[DD-r2SCANH] C2N4O4S3 in C2/c, ε_biax = -1% in the (001) plane: calculated minimum vertical band gap = 4.031 eV
[DFT-HSE06] KH in R3m: calculated minimum vertical band gap = 4.551 eV
[mBEEF] Sn2P2Te5 in P-3m1 (remark: doubtful: the gap is so narrow that the bands may be crossed or inverted): calculated minimum vertical band gap = 0.098 eV
[DFT-HSE06] Ga3AlP2Sb2 in Amm2, keeping the Ga3AlP2As2 lattice: calculated minimum vertical band gap = 0.982 eV